DFT results

Within r²SCAN, Be2Ge2PSb3 in No. 5 is found to have a conventional cell volume (16 atoms) of 371.6 Å³.

WMoAl2 in P4mm was studied in r²SCAN, where its conventional cell volume equals 61.13 Å³, its number of atoms in the cell equals 4 and its volume per atom equals 15.28 Å³.

Zn5SSe4 in No. 119 was studied in PBEsol, where its conventional cell volume equals 435.0 Å³, its number of formula units Z equals 2 and its volume per atom equals 21.75 Å³.

NiCoSnS4 in P3m1 was studied in r²SCAN+rVV10, where its conventional cell volume (7 atoms) equals 137.8 Å³.

Mg(BF4)2 in No. 164 was studied in r²SCAN+rVV10, where its conventional cell volume (Z = 1) equals 122.8 Å³ and its volume per atom equals 11.16 Å³.

NaGeP in P3m1 was studied in r²SCAN, where its conventional cell volume equals 64.90 Å³ and its number of atoms in the cell equals 3.

Ti2MoWSi8 in No. 21 was studied in PBE, where its conventional cell volume equals 332.9 Å³, its number of formula units Z equals 2 and its volume per atom equals 13.87 Å³.

GeSb2Te4 in No. 119 was studied in PBEsol, where its conventional cell volume (Z = 2) equals 426.8 Å³.

Co8Si in No. 139 was studied in r²SCAN, where its conventional cell volume (Z = 2) equals 195.3 Å³ and its volume per atom equals 10.85 Å³.

Within r²SCAN, BaMo3S6 in No. 38 is found to have a conventional cell volume (20 atoms) of 451.2 Å³.

Within MACE-MPA-0 (machine-learned potential), VMnGa in I4mm is found to have a conventional cell volume of 77.76 Å³, a number of atoms in the cell of 6 and a volume per atom of 12.96 Å³.

Within CHGNet 0.3.0+D3(BJ) (machine-learned potential), HfZrO4 in No. 11 is found to have a conventional cell volume of 135.3 Å³ and a number of atoms in the cell of 12.

Within PBEsol, Ga4Bi3SbS8 in R-3m is found to have a conventional cell volume (hexagonal axes, Z = 3) of 1061 Å³.

Within r²SCANh, C3Si in No. 51 is found to have a conventional cell volume of 63.70 Å³ and a number of atoms in the cell of 8.

Within PBEsol, CuAlTe2 in No. 122 is found to have a conventional cell volume of 430.5 Å³, a number of atoms in the cell of 16 and a volume per atom of 26.91 Å³.

CdHgZn2Se4 in No. 6 was studied in Stillinger-Weber (force field), where its conventional cell volume equals 201.7 Å³ and its number of formula units Z equals 1.

Within r²SCAN, Hf3Ni2Si3 in Cmcm is found to have a conventional cell volume (Z = 4) of 481.0 Å³.

SiGe in No. 119 was studied in SCAN, where its conventional cell volume equals 66.46 Å³ and its number of formula units Z equals 2.

Within r²SCAN+rVV10, Tl3TmTeSe5 in No. 8 is found to have a conventional cell volume (20 atoms) of 566.8 Å³.

Within r²SCAN+rVV10, Ba4Al4Sn19 in No. 217 is found to have a conventional cell volume of 1712 Å³ and a number of formula units Z of 2.

Within LDA, Ga5AlP4As2 in No. 156 is found to have a conventional cell volume (12 atoms) of 249.3 Å³.

Within LDA, CuAgCdGeS2Te2 in No. 1 is found to have a conventional cell volume of 192.2 Å³ and a number of atoms in the cell of 8.

Y4SbSe2 in No. 63 was studied in r²SCAN+rVV10, where its conventional cell volume (28 atoms) equals 739.8 Å³.

CaPbCu2Te3 in No. 62 was studied in r²SCAN+rVV10, where its conventional cell volume equals 779.0 Å³ and its number of atoms in the cell equals 28.

BaPbHf2O6 in No. 123 was studied in MACE-MPA-0 (machine-learned potential), where its conventional cell volume (10 atoms) equals 146.3 Å³ and its volume per atom equals 14.63 Å³.

Within PET-OMAD-S (machine-learned potential), NaLiAsPN4 in I-4 is found to have a conventional cell volume (Z = 2) of 176.4 Å³.

Within r²SCAN, CeUZn2Sb2O2 in No. 99 is found to have a conventional cell volume of 165.0 Å³, a number of atoms in the cell of 8 and a volume per atom of 20.62 Å³.

HfZrSnO6 in No. 107 was studied in MACE-MPA-0 (machine-learned potential), where its conventional cell volume equals 201.1 Å³ and its number of atoms in the cell equals 18.

Within LDA, Ti2PtCu in P4mm is found to have a conventional cell volume of 57.02 Å³ and a number of atoms in the cell of 4.

TaMoS in P4/nmm was studied in r²SCAN, where its conventional cell volume equals 105.5 Å³ and its number of formula units Z equals 2.

Within r²SCAN+rVV10, pyrite-type ZnS2 is found to have a conventional cell volume of 207.7 Å³ and a number of atoms in the cell of 12.

Within PET-MAD-S 1.6 (machine-learned potential), Hg5S4Se in No. 160 is found to have a conventional cell volume (hexagonal axes) of 805.6 Å³, a number of formula units Z of 3 and a volume per atom of 26.85 Å³.